Calculated properties

Within r2SCAN, ZrCuSiAs-type LaZnAsO (space group P4/nmm) (at 300 K) is found to have a lattice component of thermal conductivity (κ_l) of 6.1 W m⁻¹ K⁻¹, a phonon thermal conductivity of the isotopically pure crystal of 6.2 W m⁻¹ K⁻¹, a lattice thermal conductivity κ_L for 100 nm grains of 4.3 W m⁻¹ K⁻¹, a lattice thermal diffusivity of 3.1 mm²/s, a constant-volume heat capacity of 1.99 MJ/(m³ K) and an anharmonic linewidth/frequency (heat-capacity-weighted, %) of 2.0.
LaAs2 (space group No. 14) (at a temperature of 300 K) was studied in r²SCAN+rVV10, where its lattice thermal conductivity (κ_l) along [100] equals 5.0 W m⁻¹ K⁻¹, its LTC along the b-axis equals 3.9 W m⁻¹ K⁻¹ and its lattice thermal conductivity along the c axis equals 4.7 W m⁻¹ K⁻¹.
Within r2SCAN, Na6CeO5 (space group No. 107) (at a temperature of 300 K) is found to have a lattice thermal conductivity (κ_l) along [100] of 2.3 W m⁻¹ K⁻¹, a LTC along the b-axis of 2.3 W m⁻¹ K⁻¹ and a lattice thermal conductivity along the c axis of 2.5 W m⁻¹ K⁻¹.
CaP (space group No. 189) (at a temperature of 300 K) was studied in r2SCAN, where its lattice component of thermal conductivity (κ_l) equals 8.6 W m⁻¹ K⁻¹, its phonon thermal conductivity of the isotopically pure crystal equals 8.7 W m⁻¹ K⁻¹, its lattice thermal conductivity κ_L for 100 nm grains equals 5.9 W m⁻¹ K⁻¹, its lattice thermal diffusivity equals 5.5 mm²/s, its constant-volume heat capacity equals 1.57 MJ/(m³ K) and its anharmonic linewidth/frequency (heat-capacity-weighted, %) equals 1.1.
Within r2SCAN, La6CrGe2S14 (space group No. 1) (at a temperature of 600 K) is found to have a lattice component of thermal conductivity (κ_l) of 0.82 W m⁻¹ K⁻¹, a phonon thermal conductivity of the isotopically pure crystal of 0.82 W m⁻¹ K⁻¹, a lattice thermal conductivity κ_L for 100 nm grains of 0.69 W m⁻¹ K⁻¹, a lattice thermal diffusivity of 0.48 mm²/s, a constant-volume heat capacity of 1.71 MJ/(m³ K) and an anharmonic linewidth/frequency (heat-capacity-weighted, %) of 7.1.
RbYbO2 (space group No. 166) (at a temperature of 300 K) was studied in r2SCAN, where its lattice thermal conductivity (κ_l) along [100] equals 12 W m⁻¹ K⁻¹, its LTC along the b-axis equals 12 W m⁻¹ K⁻¹ and its lattice thermal conductivity along the c axis equals 5.2 W m⁻¹ K⁻¹.
BiZrO4 (space group No. 2) (at a temperature of 600 K) was studied in r2SCAN, where its lattice component of thermal conductivity (κ_l) equals 1.6 W m⁻¹ K⁻¹, its phonon thermal conductivity of the isotopically pure crystal equals 1.6 W m⁻¹ K⁻¹, its lattice thermal conductivity κ_L for 100 nm grains equals 1.5 W m⁻¹ K⁻¹, its lattice thermal diffusivity equals 0.54 mm²/s, its constant-volume heat capacity equals 2.93 MJ/(m³ K) and its anharmonic linewidth/frequency (heat-capacity-weighted, %) equals 7.0.
Na3Cd2SbO6 (space group No. 12) (at a temperature of 300 K) was studied in r2SCAN, where its lattice component of thermal conductivity (κ_l) equals 4.5 W m⁻¹ K⁻¹, its phonon thermal conductivity of the isotopically pure crystal equals 4.5 W m⁻¹ K⁻¹, its lattice thermal conductivity κ_L for 100 nm grains equals 2.9 W m⁻¹ K⁻¹, its lattice thermal diffusivity equals 1.6 mm²/s, its constant-volume heat capacity equals 2.73 MJ/(m³ K) and its anharmonic linewidth/frequency (heat-capacity-weighted, %) equals 3.4.
Al2CO (space group P-4m2) (at 600 K) was studied in r2SCAN, where its lattice component of thermal conductivity (κ_l) equals 22 W m⁻¹ K⁻¹, its phonon thermal conductivity of the isotopically pure crystal equals 22 W m⁻¹ K⁻¹, its lattice thermal conductivity κ_L for 100 nm grains equals 17 W m⁻¹ K⁻¹, its lattice thermal diffusivity equals 6.6 mm²/s, its constant-volume heat capacity equals 3.30 MJ/(m³ K) and its anharmonic linewidth/frequency (heat-capacity-weighted, %) equals 1.7.
PtSnSe (space group No. 198) (at a temperature of 300 K) was studied in r2SCAN, where its lattice component of thermal conductivity (κ_l) equals 10 W m⁻¹ K⁻¹, its phonon thermal conductivity of the isotopically pure crystal equals 10 W m⁻¹ K⁻¹, its lattice thermal conductivity κ_L for 100 nm grains equals 4.8 W m⁻¹ K⁻¹, its lattice thermal diffusivity equals 5.4 mm²/s, its constant-volume heat capacity equals 1.88 MJ/(m³ K) and its anharmonic linewidth/frequency (heat-capacity-weighted, %) equals 0.44.
GaSiSe (space group R-3m) (at 300 K) was studied in r²SCAN+rVV10, where its lattice component of thermal conductivity (κ_l) equals 25 W m⁻¹ K⁻¹, its phonon thermal conductivity of the isotopically pure crystal equals 27 W m⁻¹ K⁻¹, its lattice thermal conductivity κ_L for 100 nm grains equals 11 W m⁻¹ K⁻¹, its lattice thermal diffusivity equals 15 mm²/s, its constant-volume heat capacity equals 1.59 MJ/(m³ K) and its anharmonic linewidth/frequency (heat-capacity-weighted, %) equals 0.59.
Within r²SCAN+U, FeSn(PO4)2 (space group No. 11) (at a temperature of 300 K) is found to have a lattice thermal conductivity (κ_l) along [100] of 6.1 W m⁻¹ K⁻¹, a LTC along the b-axis of 6.3 W m⁻¹ K⁻¹ and a lattice thermal conductivity along the c axis of 5.0 W m⁻¹ K⁻¹.
Within r2SCAN, MgCr4Se8 (space group No. 216) (at a temperature of 600 K) (remark: metallic, and in good metals electrons carry most of the heat; the lattice part leaves out scattering by electrons, so may be too high) is found to have a lattice component of thermal conductivity (κ_l) of 1.8 W m⁻¹ K⁻¹, a phonon thermal conductivity of the isotopically pure crystal of 1.8 W m⁻¹ K⁻¹, a lattice thermal conductivity κ_L for 100 nm grains of 1.3 W m⁻¹ K⁻¹, a lattice thermal diffusivity of 0.96 mm²/s, a constant-volume heat capacity of 1.85 MJ/(m³ K) and an anharmonic linewidth/frequency (heat-capacity-weighted, %) of 4.1.
Ca2FeSbO6 (space group P21/c) (at 600 K) was studied in r²SCAN+U, where its lattice component of thermal conductivity (κ_l) equals 3.3 W m⁻¹ K⁻¹, its phonon thermal conductivity of the isotopically pure crystal equals 3.3 W m⁻¹ K⁻¹, its lattice thermal conductivity κ_L for 100 nm grains equals 2.8 W m⁻¹ K⁻¹, its lattice thermal diffusivity equals 1.0 mm²/s, its constant-volume heat capacity equals 3.31 MJ/(m³ K) and its anharmonic linewidth/frequency (heat-capacity-weighted, %) equals 4.7.
Within r2SCAN, BiP3O9 (space group No. 14) (at a temperature of 300 K) is found to have a lattice thermal conductivity (κ_l) along [100] of 1.3 W m⁻¹ K⁻¹, a LTC along the b-axis of 1.9 W m⁻¹ K⁻¹ and a lattice thermal conductivity along the c axis of 1.3 W m⁻¹ K⁻¹.
Within r²SCAN+U, CoGeO3 (space group No. 15) (at a temperature of 300 K) is found to have a lattice component of thermal conductivity (κ_l) of 9.0 W m⁻¹ K⁻¹, a phonon thermal conductivity of the isotopically pure crystal of 9.1 W m⁻¹ K⁻¹, a lattice thermal conductivity κ_L for 100 nm grains of 5.4 W m⁻¹ K⁻¹, a lattice thermal diffusivity of 3.2 mm²/s, a constant-volume heat capacity of 2.77 MJ/(m³ K) and an anharmonic linewidth/frequency (heat-capacity-weighted, %) of 1.5.